First-principles data

Compound	Space group	Functional	Result
triclinic KSb2Se4	P-1, No. 2	r2SCAN+rVV10	cell volume V 408.0 Å³; number of formula units Z 2
monoclinic AuCuAl2Te4	C2, No. 5	PET-OMat-S (machine-learned potential)	cell volume V 470.1 Å³; number of atoms in the cell 16; volume per atom 29.38 Å³
orthorhombic Zr2TeSe	Amm2, No. 38	LDA	cell volume V 507.3 Å³; number of formula units Z 6
spinel CuV2S4	-	r2SCAN	cell volume V (Z = 8) 957.6 Å³
tetragonal In3GaP4	I-42m, No. 121	r2SCAN+D3(BJ)-ATM	cell volume V 384.1 Å³; number of formula units Z 2
tetragonal KAu2P2	I4/mmm, No. 139	r2SCAN	cell volume V (Z = 2) 198.3 Å³
hexagonal OsB	P-6m2, No. 187	r2SCAN	cell volume V 20.74 Å³; number of atoms in the cell 2
rhombohedral Zn2HgO3	R-3m, No. 166	SevenNet-0 (machine-learned potential)	cell volume V (hexagonal axes) 228.1 Å³; number of formula units Z 3
chalcopyrite Ga2PAs	-	LDA	cell volume V 331.3 Å³; number of atoms in the cell 16; volume per atom 20.70 Å³
Ti3NbMoGe3	P4mm	HSE06	cell volume V (8 atoms) 129.1 Å³; volume per atom 16.14 Å³
orthorhombic RbAgNa2SeS	Imm2, No. 44	r2SCAN	cell volume V 628.9 Å³; number of atoms in the cell 24
orthorhombic AgCu4AuSn2	Pmm2, No. 25	r2SCAN	cell volume V 125.7 Å³; number of formula units Z 1